Calculated properties

We ran DFT-r2SCAN on Ba2ZnO2Cl2 (space group Cmce) and found that its cell volume is 584.1 Å³ and its number of formula units Z is 4. We ran PET-MAD-S 1.6 (machine-learned potential) on MgZnO2 (space group R-3m, no. 166) and found that its cell volume (hexagonal axes, 12 atoms) is 114.4 Å³. When TiIr3Al2 (space group P4/mmm, no. 123) is calculated with DFT-r2SCAN, the cell volume is 83.58 Å³, the number of formula units Z is 1 and the volume per atom is 13.93 Å³. We ran DFT-PBE on TaNb (space group Pm-3m) and found that its cell volume (2 atoms) is 36.36 Å³ and its volume per atom is 18.18 Å³. We ran EAM (force field) on Pd3Au (space group Cmmm, no. 65) and found that its cell volume (8 atoms) is 122.2 Å³. When Sn2CGe (space group R3m, no. 160) is calculated with MACE-MPA-0 (machine-learned potential), the cell volume (hexagonal axes, 12 atoms) is 266.8 Å³ and the volume per atom is 22.23 Å³. We ran rev-vdW-DF2 on LaBiOSe2 (space group P4/nmm, no. 129) and found that its cell volume is 251.0 Å³ and its number of formula units Z is 2. We ran r2SCAN+rVV10 on NbReSe2Te2 (space group P3m1, no. 156) and found that its cell volume (6 atoms) is 143.6 Å³.